orthorhombic EuZrS3 (europium zirconium sulfide) in Pnma, 151Eu Mössbauer parameters; r2SCAN meta-GGA; Eu Mössbauer isomer shift with respect to EuF3 -11.2 mm/s; Eu quadrupole coupling constant -5.13 mm/s; europium electric field gradient (V_zz) -4.08 ×10²¹ V/m²; η of the EFG at Eu 0.31